DFT results

ZnRuCoY$_2$ (space group Imm2) / r2SCAN / calculated VBM–CBM gap: 0.00 eV
Cr$_2$MgO$_6$ (space group C2/m) / HSE06 / calculated VBM–CBM gap: 2.57 eV
HfSnS4 (space group P3m1), +4.5% uniaxial strain along [1-100] / rVV10 / calculated VBM–CBM gap: 0.77 eV
MnLiF$_4$(1 1 0) (space group P2$_1$/c), 8.5 Å thick film / PBEsol+DMFT / calculated VBM–CBM gap: 3.25 eV